First-principles data

* F₆In₂MnZn in #225: PBEsol+U volume of the conventional unit cell 580.3 Å³, number of formula units Z 4
* Cr3Ga in Pm-3n: r2SCAN meta-GGA unit cell volume (8 atoms) 114.7 Å³, volume per atom 14.34 Å³
* AlCu₂InS₄ in #82: HSE06 hybrid DFT cell volume V 321.1 Å³, number of atoms in the cell 16
* CoNiSe₂ in #166: DFT (PBEsol) unit-cell volume (hexagonal axes, Z = 3) 204.3 Å³, volume per atom 17.03 Å³
* HfZrC2 in P4/mmm: DFT (PBE) cell volume 51.25 Å³, number of atoms in the cell 4
* Mo2Si5C7 in R3m: DFT (PBEsol) volume of the unit cell (hexagonal axes) 460.6 Å³, number of atoms in the cell 42
* Cl₁₂Cs₄SnW in #123: DFT (PBE) unit-cell volume (Z = 1) 603.6 Å³
* Co₃NiRu in #160: r2SCAN meta-GGA unit cell volume (hexagonal axes) 172.9 Å³, number of atoms in the cell 15, volume per atom 11.53 Å³